Simulation summary

Within DFT-r2SCAN, BaAu2InGe (space group P4/nmm) is found to have a real part of the dielectric constant at a wavelength of 633 nm of -2.2 and an ε″(633 nm) of 19. Ir$_2$PdZn$_4$ (space group I4/mmm) was studied in DFT-r2SCAN, where its real part of the dielectric constant at a wavelength of 633 nm equals -2.7 and its ε″(633 nm) equals 16. tetragonal SrNbNiAs2 (space group I-4m2) was studied in DFT-r2SCAN, where its real part of the dielectric constant at a wavelength of 633 nm equals 12 and its ε″(633 nm) equals 12. Within DFT-r2SCAN, CaRu$_2$PN (space group Cmcm) is found to have a real part of the dielectric constant at a wavelength of 633 nm of 2.4 and an ε″(633 nm) of 22. Within DFT-r2SCAN, BaCa$_3$Mg$_8$ (space group R3m) is found to have a real part of the dielectric constant at a wavelength of 633 nm of -14 and an ε″(633 nm) of 6.3. Within DFT-r2SCAN, Sc$_3$Rh$_5$Si$_2$ (space group P4/mbm) is found to have a real part of the dielectric constant at a wavelength of 633 nm of 2.9 and an ε″(633 nm) of 13. Nb$_4$NiP (space group P4/mcc) was studied in DFT-r2SCAN, where its real part of the dielectric constant at a wavelength of 633 nm equals 0.71 and its ε″(633 nm) equals 33. Sr2Pd15Au2 (space group R-3m) was studied in DFT-r2SCAN, where its real part of the dielectric constant at a wavelength of 633 nm equals -7.6 and its ε″(633 nm) equals 16.